First-principles data

[DFT-PBEsol] BeMgO2 (P3m1): unit cell volume = 37.70 Å³, number of atoms in the cell = 4
[DFT-HSE06] AuCs3C4 (I-4m2): unit cell volume = 506.9 Å³, number of formula units Z = 2
[DFT-r2SCAN] Rb4H4TeS3 (Cm): unit cell volume (24 atoms) = 629.7 Å³, volume per atom = 26.24 Å³
[DFT-PBE] SiSn (R3m): unit cell volume (hexagonal axes) = 668.8 Å³, number of atoms in the cell = 24
[r²SCAN+rVV10] CrOF (Cmcm): unit cell volume = 142.7 Å³, number of atoms in the cell = 12, volume per atom = 11.89 Å³
[DFT-PBEsol] Ni2Ta (I4/mmm): unit cell volume (6 atoms) = 76.63 Å³
[MACE-MPA-0 (machine-learned potential)] MoSnLi2O6 (R3): unit cell volume (hexagonal axes, 30 atoms) = 324.7 Å³
[optB88-vdW] Cu3Au-type Ni3Mn: unit cell volume = 44.39 Å³, number of atoms in the cell = 4
[SevenNet-l3i5 (machine-learned potential)] half-Heusler LiZnAs (F-43m): unit cell volume (Z = 4) = 213.7 Å³
[DFT-PBE] Sn4Co8Ho3 (P6_3mc): unit cell volume = 507.0 Å³, number of formula units Z = 2
[DFT-r2SCAN] Ca5Sn3 (I4/mcm): unit cell volume = 1025 Å³, number of formula units Z = 4
[PET-MAD-S 1.6+D3(BJ) (machine-learned potential)] XeF4 (I4/m): unit cell volume (10 atoms) = 154.3 Å³
[DFT-PBEsol] ZrBaO3 (P6_3/mmc): unit cell volume (30 atoms) = 455.3 Å³
[PET-OMat-S (machine-learned potential)] PbSiGe2 (Pmm2): unit cell volume = 218.4 Å³, number of formula units Z = 2
[DFT-r2SCAN] SiS2 (P6_322): unit cell volume = 337.6 Å³, number of atoms in the cell = 12, volume per atom = 28.14 Å³
[r²SCAN+U] thortveitite-type Mn2P2O7 (C2/m): unit cell volume = 253.7 Å³, number of atoms in the cell = 22